First-principles data

crystal	symmetry	case	theory	frequency of the most intense Raman mode in the 50–200 cm⁻¹ range [cm-1]	scattering efficiency S of the strongest band at Raman shifts from 50 to 200 cm⁻¹ [10⁻⁹ per cm and steradian]	differential Raman cross-section per unit volume summed over all non-LO lines between 50 and 200 cm⁻¹ [10⁻⁹ per cm and steradian]	contribution of the strongest Raman mode between 50 and 200 cm⁻¹ to the total peak area above 50 cm⁻¹ (without longitudinal optical modes) [%]	ω_max(Γ) without LO-TO splitting [cm-1]
cesium strontium iodide	Cmcm	window: 50 200	r2SCAN+rVV10	87	40.0	62.8	64	137